cubic Ta3AlC (tantalum aluminum carbide) (#221) / LAK / cell volume (Z = 1): 79.80 Å³ / volume per atom: 15.96 Å³
WIrO4 (P21/c) / r2SCAN / cell volume: 132.6 Å³ / number of formula units Z: 2
hexagonal TmRhIn intermetallic (#189) / PBE / cell volume (9 atoms): 188.2 Å³
monoclinic Ge3SnSiC3 (#8) / PBEsol / cell volume: 236.1 Å³ / number of formula units Z: 2
tetragonal carbon disulfide (#136) / HSE06+D3 / cell volume: 186.3 Å³ / number of formula units Z: 2 / volume per atom: 31.05 Å³
tetragonal TiFeBC (#129) / PBEsol (remark: not the ground state) / cell volume: 76.03 Å³ / number of formula units Z: 2
chalcopyrite cadmium tin arsenide / PBE0 / cell volume: 452.8 Å³ / number of atoms in the cell: 16 / volume per atom: 28.30 Å³
Co3Ga (I4/mmm) / MACE-MPA-0 (machine-learned potential) / cell volume (Z = 2): 92.67 Å³ / volume per atom: 11.58 Å³
monoclinic Lu2MoO6 (lutetium molybdenum oxide) (#15) / r2SCAN / cell volume: 877.0 Å³ / number of formula units Z: 8
monoclinic potassium orthosilicate (#14) / r2SCAN+rVV10 / cell volume (Z = 4): 613.8 Å³ / volume per atom: 17.05 Å³
cubic Co2AlSi (cobalt aluminum silicide) (#225) / LDA / cell volume (16 atoms): 168.1 Å³
hexagonal cadmium sulfide / PBEsol / cell volume: 98.82 Å³ / number of atoms in the cell: 4 / volume per atom: 24.71 Å³
cubic palladium monosilicide (#221) / PET-OMat-S (machine-learned potential) / cell volume (2 atoms): 28.55 Å³
cubic ordered Mg0.75Hg0.25S (#215) / PBEsol / cell volume: 185.5 Å³ / number of atoms in the cell: 8
tetragonal Na2Y2Cd3 intermetallic (#139) / r2SCAN+rVV10 / cell volume: 376.6 Å³ / number of atoms in the cell: 14
rhombohedral Cs4Au3 intermetallic (#166) / vdW-DF-cx / cell volume (hexagonal axes, Z = 3): 1114 Å³ / volume per atom: 53.06 Å³
AlGaSSe2 (Pmm2) / SG4 / cell volume: 538.3 Å³ / number of formula units Z: 4 / volume per atom: 26.91 Å³
orthorhombic C7H18N2 (#36) / r2SCAN+rVV10 / cell volume: 773.3 Å³ / number of formula units Z: 4 / volume per atom: 7.160 Å³
tetragonal lead tungstate / PBEsol / cell volume (24 atoms): 355.6 Å³
hexagonal HfAuGa intermetallic (#187) / PET-OMat-S (machine-learned potential) (remark: doubtful: the cell's symmetry or starting geometry may have kept it from a lower structure) / cell volume (6 atoms): 109.5 Å³
cubic Po4S5O3 (#215) / PET-MAD-S 1.6 (machine-learned potential) / cell volume: 244.9 Å³ / number of atoms in the cell: 12 / volume per atom: 20.41 Å³
rhombohedral CaGe3Se4 (#160) / B3LYP / cell volume (hexagonal axes, Z = 3): 674.9 Å³
monoclinic CdSnSbAs (#9) / r2SCAN / cell volume (Z = 4): 504.6 Å³
rhombohedral Lu6TeO12 (#148) / MACE-MPA-0 (machine-learned potential) / cell volume (hexagonal axes): 734.6 Å³ / number of atoms in the cell: 57 / volume per atom: 12.89 Å³